First-principles data

We ran PBEsol on Mg$_{2}$Zn$_{3}$Te$_{5}$ (I$\bar{4}$m2) (under uniaxial strain of -0.75% in the [110] direction) (remark: without LO-TO splitting) and found that its highest-frequency Γ mode without LO–TO splitting is 301 cm⁻¹.
When LaAu$_{2}$Zn$_{4}$ (Cmmm) is calculated with r2SCAN, the mean Bader charge on lanthanum atoms is 1.70 e, the mean Bader charge on gold atoms is -1.09 e and the mean Bader charge on zinc atoms is 0.12 e.